Crystal, Symmetry, Theory, Result
CuMgMn4Ge2O12, P1, r2SCAN, volume of the unit cell (20 atoms) 198.6 Å³
Po2Bi2Se, C2/m, rev-vdW-DF2, volume of the unit cell 341.7 Å³; number of atoms in the cell 10
ordered GaTe0.5S0.5, C2/m, r2SCAN+D3(BJ), volume of the unit cell (16 atoms) 425.8 Å³
Ca2PbSnSi2O10, P21/c, r2SCAN, volume of the unit cell (32 atoms) 403.8 Å³; volume per atom 12.62 Å³
Sn3GaN, Cmcm, HSE06, volume of the unit cell (20 atoms) 419.7 Å³
SiC, Pnnm, r2SCAN, volume of the unit cell (Z = 12) 250.8 Å³
trirutile V2WO6, -, r2SCAN+U, volume of the unit cell 191.9 Å³; number of formula units Z 2; volume per atom 10.66 Å³
zincblende CdS, F-43m, LAK, volume of the unit cell (8 atoms) 213.2 Å³
KTaSeF4, Cc, r2SCAN+rVV10, volume of the unit cell (28 atoms) 562.5 Å³
YAgSe2, Pmm2, MS0, volume of the unit cell (Z = 1) 95.64 Å³
La3Ni2Rh2As4, P-3m1, r2SCAN, volume of the unit cell 224.8 Å³; number of formula units Z 1
Zn2BTaAs4, I-4, PET-MAD-S 1.6 (machine-learned potential), volume of the unit cell (Z = 2) 330.5 Å³